Compound & Space group & Functional & Magnetic moment per formula unit [μB] \\
\hline
Te₂O₃F₂ & P1̄ & r2SCAN+D4 & 0.00 \\